First-principles data

We ran DFT (r2SCAN) on Ni14CuZn [Amm2] and found that its average Bader charge of Ni is -0.02 e, its average Bader charge of Cu is 0.00 e and its average Bader charge of Zn is 0.31 e.
When hole carriers in HP-KB3O5 [C2/c] is calculated with r2SCAN + SOC (remark: The holes are so heavy that they may hop rather than move in bands, which the calculation assumes), the maximum PF/τ at 300 K is 7.4 ×10¹⁰ W/(m K² s), the maximum PF/τ at 600 K is 8.5 ×10¹⁰ W/(m K² s) and the maximum PF/τ at 900 K is 8.4 ×10¹⁰ W/(m K² s).
When ordered Hg0.25Zn0.75S0.5Se0.5 [R3m] (biaxial ε∥ = +1%, (0001) plane) is calculated with MACE-MPA-0 (machine-learned potential), the strain energy Es is 1.418 meV/atom and the ⟨σ∥⟩ (tension positive) is 0.956 GPa.
When S_Cd in ordered Cd0.2Zn0.8S [P3m1] (site 1a: 0 0 0) is calculated with r2SCAN with HSE06 band edges (remark: further charges may be stable), the zero-phonon line (ZPL) for electron capture at q = +1 is 1.85 eV, the E_rel (e⁻ capture at q = +1) is 0.62 eV, the average vibrational quantum for electron capture by a centre of charge +1 is 30 meV, the lower-bound Huang-Rhys factor for capture of an electron by the defect with charge +1 is 20.4, the classical barrier for nonradiative electron capture in the +1 charge state is 0.61 eV and the PL peak position for radiative electron capture by the +1 charge state is 1.23 eV.